{"compound": "monoclinic HfTa₃Nb₂N₆", "space_group": "Cm, no. 8", "method": "SevenNet-0 (machine-learned potential)", "cell volume V [Å³]": 265.8, "number of atoms in the cell": 24}
{"compound": "tetragonal SnGe₂SiSe₈", "space_group": "P4̄, no. 81", "method": "MACE-MPA-0 (machine-learned potential)", "volume of the unit cell [Å³]": 356.2, "number of formula units Z": 1}